Computed values

r²SCAN predicts that Dy4Te3S4 (space group C2/m, no. 12) has an enthalpy of formation of -1.99 eV atom⁻¹.

r2SCAN+rVV10 gives BiSc2O5 (space group Pc, no. 7) an enthalpy of formation of -2.84 eV atom⁻¹.

GGA-PBEsol predicts that NaSrRhF6 (space group P312, no. 149) has an enthalpy of formation of -2.63 eV atom⁻¹.

r²SCAN predicts that K3Ca2IrO6 (space group C2/m, no. 12) has an enthalpy of formation of -1.98 eV atom⁻¹.

r²SCAN predicts that RhIn2 (space group P4/mmm, no. 123) has an enthalpy of formation of -0.41 eV atom⁻¹.

r²SCAN predicts that Sc6GeS5 (space group C2/m, no. 12) has an enthalpy of formation of -1.94 eV atom⁻¹.

r2SCAN+rVV10 predicts that InGePS (space group P6_3mc, no. 186) has an enthalpy of formation of -0.31 eV atom⁻¹.

HSE gives BaAlSi5O2N7 (space group P1, no. 1) an enthalpy of formation of -1.66 eV atom⁻¹.

r²SCAN predicts that A15 Ta3Sn has an enthalpy of formation of -0.08 eV atom⁻¹.

r²SCAN predicts that Cu2Be11Te12 (space group P3m1, no. 156) has an enthalpy of formation of -0.36 eV atom⁻¹.

r2SCAN+rVV10 predicts that RbNaSn2Br6 (space group R3, no. 146) has an enthalpy of formation of -1.22 eV atom⁻¹.

r2SCAN+rVV10 predicts that C8H14CuO12 (space group P2_1, no. 4) has an enthalpy of formation of -0.83 eV atom⁻¹.

r2SCAN+rVV10 predicts that PtZrIrS5 (space group R-3m, no. 166) has an enthalpy of formation of -0.83 eV atom⁻¹.

r2SCAN+rVV10 gives Cs2SnTe5 (space group I4/mcm, no. 140) an enthalpy of formation of -0.69 eV atom⁻¹.

r2SCAN+rVV10 predicts that YAg2SnCl8 (space group P2/m, no. 10) has an enthalpy of formation of -1.47 eV atom⁻¹.

r²SCAN gives PtCu2Au (space group Fm-3m, no. 225) an enthalpy of formation of -0.11 eV atom⁻¹.